HSE06 predicts that the (010) surface plane of monoclinic LaSO₄Cl (No. 14) (outermost layer O (out of SO₂), subsurface Cl, SO (out of SO₂), O, O, La, La, O, O and SO₂, from the bulk band edges) has a surface electron affinity of 2.95 eV. r2SCAN predicts that the (111) surface plane of orthorhombic Zn₃Cs₄F₁₀ (No. 64) (outermost layer CsF₂, subsurface CsF, from the bulk band edges) has a surface electron affinity of 0.60 eV.